{"formula": "Sc2Rh4InGa", "sg": "P4/mmm", "xc": "DFT (r2SCAN)", "resistivity at 300 K [μΩ cm]": 9.2}